Simulation summary

TaCo2Al5 [I4/mmm], at 6 GPa by GGA-PBEsol -> elastic constant C33 290.2 GPa, elastic constant C44 132.2 GPa, Poisson's ratio (Hill average) 0.226, longitudinal speed of sound in a polycrystal 7.041 km/s, transverse speed of sound in a polycrystal 4.188 km/s, elastic Debye temperature 587.3 K
hexagonal RbYO₂ [P6₃/mmc, #194] by GGA-PBEsol -> elastic constant C33 154.1 GPa, elastic constant C44 30.01 GPa, Poisson's ratio (Hill average) 0.263, longitudinal speed of sound in a polycrystal 5.444 km/s, transverse speed of sound in a polycrystal 3.086 km/s, elastic Debye temperature 400.2 K